First-principles data

We ran r²SCAN+rVV10 on YRhZn4 (space group F-43m) and found that its volume of the conventional unit cell (Z = 4) is 367.0 Å³ and its volume per atom is 15.29 Å³.

When HgSbS3 (space group P-1) is calculated with MACE-MPA-0+D3(BJ) (machine-learned potential), the volume of the conventional unit cell (10 atoms) is 251.9 Å³ and the volume per atom is 25.19 Å³.